Computed values

MgIn2Ga3 (space group C2/c); r2SCAN; ε2 at 3 eV excluding the intraband (Drude) term 6.5; ε2 at 5 eV excluding the intraband (Drude) term 1.3
cubic perovskite BaMoO3 (space group Pm-3m); PBEsol+DMFT at 600 K, paramagnetic; DMFT quasiparticle mass enhancement m*/mb 1.68; electronic specific heat coefficient γ per formula unit from dynamical mean-field theory 9.0 mJ/(mol K²); largest instantaneous local magnetic moment along one axis from DMFT 1.82 μ_B; maximum persistent local moment μ_loc (one Cartesian component, paramagnetic DMFT) 0.65 μ_B; theoretical paramagnetic-phase band gap from dynamical mean-field theory 0.0 eV
ZrTi2Sn2S10 (space group C2/m), free-standing 2D crystal, 1 monolayer; rVV10; energy of cleavage 0.36 J/m^2
dinitrogen oxide (space group Pnma), pressure: 6 GPa; LDA (remark: doubtful); me* 3.55 m_e
LiPtF5 (space group C2/c); r2SCAN; EFG Vzz (Li) 0.074 ×10²¹ V/m²; asymmetry parameter of the electric field gradient at Li 0.76; magnitude of e²qQ/h at the Li site 0.072 MHz; highest NQR transition frequency for Li 0.039 MHz
trigonal dilithium hexafluorozirconate, (10-10) slab, 12.9 Å thick film; HSE06; theoretical band gap 9.06 eV
Sb2Te3 on ZrSeS; r2SCAN+rVV10 with HSE06 band edges; CBO (Sb2Te3 relative to ZrSeS) 0.276 eV
ZnWO3F2 (space group Cmcm), vanadium-on-Zn substitution; HSE06; ε(2+/3+) − Ev 1.14 eV; Ec − ε(2+/3+) 3.90 eV; ε(+/2+) − Ev 2.30 eV; Ec − ε(+/2+) 2.74 eV; ε(0/+) − Ev 4.09 eV; Ec − ε(0/+) 0.95 eV
CeMgCl6 (space group C2/m); r2SCAN+rVV10; Nv at 300 K 2.2e+20 cm^-3; valence-band separation Ev1 − Ev2 0.14 eV
Cs2AuVS4 (space group Fddd); r2SCAN+rVV10 shifted to the HSE06 gap; refractive index at 589 nm for light polarized along a 2.88; refractive index at 589 nm for light polarized along b 3.13; refractive index at 589 nm for light polarized along c 2.61
NiCuTe (space group F-43m), (110) slab, 8.2 Å thick film; r2SCAN (remark: doubtful: it includes the strain energy of another functional's geometry); surface formation energy 0.76 J/m^2
K3YPu2Se6 (space group C2/m); r2SCAN+rVV10; number of electrons in occupied 4p states per Se atom 4.8; barycentre of the filled part of the Se 4p band referenced to the valence band edge Ev -2.37 eV
BaCdP2O7 (space group P-1); HSE06; theoretical band gap 5.71 eV
LiSc(CN2)2 (space group Pbcn); r2SCAN; ΔE_hull 0.0 meV atom⁻¹; atomisation energy per atom 5.85 eV/atom; crystallographic density Dx 2.38 g cm⁻³
Sr3SnS4 (space group Pmm2); r2SCAN+rVV10; conduction-band density-of-states effective mass 0.72 m_e; effective conduction band density of states (300 K) 1.5e+19 cm^-3; energy separation to the next conduction band 1.40 eV; effective hole mass 0.31 m_e; DOS effective mass m*_DOS (holes) 0.51 m_e; Nv at 300 K 9.2e+18 cm^-3
SiSe (space group Cmc21); Boltzmann equation in r2SCAN+D4; coherence fraction κC/(κP + κC) at 300 K from r2SCAN BTE calculations 0.67 %; mean κ_lat at T = 300 K obtained by solving the phonon Boltzmann equation with r2SCAN force constants 10.05 W/m·K; mean fractional phonon linewidth ⟨Γ/ω⟩ at T = 300 K from vdW-corrected r²SCAN 1.4 %; worst-direction phonon thermal conductivity kph at 300 K (Boltzmann transport, r2SCAN) 1.14 W/m·K; ratio of the largest to the smallest principal lattice thermal conductivity at 300 K in r2SCAN with van der Waals interactions 13.2
SrTeSe3 (space group Pnma); r2SCAN+rVV10; formation energy per atom -0.97 eV/atom
CeIrSi (space group P213); r2SCAN; C11 128 GPa; C12 106 GPa; C44 24.9 GPa
HfInS2 (space group R-3m); LDA; density of states within about 0.2 eV of the Fermi energy 0.424 states/eV per atom; mean magnitude of the group velocity on the Fermi surface 5.966 10⁵ m/s
MgNiFe4O8 (space group C2/m); r2SCAN+U; C44 74.5 GPa; C55 68.6 GPa; C66 82.7 GPa; C15 -14.1 GPa; C25 13.2 GPa; C35 3.4 GPa
TaPt (space group P4/nmm), (100)-plane biaxial strain: +1.5%; HSE06; lowest zone-centre optic mode frequency (negative when imaginary) 113.8 cm^-1
BaLaAuTe2S (space group Cmcm), electrons; r2SCAN+SOC (remark: The undoped crystal's own electrons and holes change the coefficient by 10 μV/K or more up to 10¹⁸ per cm³ at 900 K, and the second set's often at heavier doping and lower temperature too. Those values hang on the gap, and on giving electrons and holes the same relaxation time. r2SCAN usually makes a gap too narrow); thermopower at 600 K for a doping level of 1e+18 cm⁻³ -554 μV/K; thermopower at 600 K for a doping level of 1e+19 cm⁻³ -359 μV/K; thermopower at 600 K for a doping level of 1e+20 cm⁻³ -184 μV/K; thermopower at 600 K for a doping level of 1e+21 cm⁻³ -61 μV/K
ZnGa2SiAs4 (space group I-42m); HSE06+SOC; ratio of a-axis electrical conductivity to relaxation time at 900 K without doping 0.00035 ×10¹⁸ per Ω m s; undoped conductivity σ along lattice vector c divided by scattering time τ at 900 K 0.00031 ×10¹⁸ per Ω m s
ScGeBiTe4 (space group R3m), free-standing 2D crystal, 1 monolayer; rev-vdW-DF2; energy of cleavage 0.41 J/m^2
film of P21/c SrNb2O6 (010) on F-43m GaP (110); r2SCAN+rVV10 with HSE06 band edges; VBO (SrNb2O6 relative to GaP) -3.04 eV; CBO (SrNb2O6 relative to GaP) -0.743 eV
ditantalum pentoxide (space group P2/m); r2SCAN shifted to the HSE06 gap; refractive index n for 589 nm light polarised at 26° to the c axis 2.10; index of refraction at 589 nm along a principal axis tilted 28° from a 2.17; refractive index at 589 nm for light polarized along b 2.38 [expt.: Ta2O5 (phase not stated): refractive index = 2.24 (single crystal, at 514.5 nm)]
CsTiO6I (space group P312), -3% biaxial strain in (0001), no Poisson relaxation; HSE06; theoretical minimum direct band gap 4.041 eV
Li2ZrGeN2O2 (space group Pmm2); r2SCAN (remark: doubtful); mh* (harmonic average over directions) 0.791 m_e
InAl3SbAs3 (space group P3m1); PET-MAD-S 1.6 (machine-learned potential); mean atomic volume 25.8 Å3/atom
Cr23C6-type Co20Al3B6; r2SCAN; site-resolved magnetic moment (B) -0.10 μ_B
CaY2ScAs4 (space group P2/m); r2SCAN; mean interband ε″ (800–2500 nm) 14
scheelite-type SrMoO4 (space group I41/a); PBEsol; mh* (harmonic average over directions) 2.483 m_e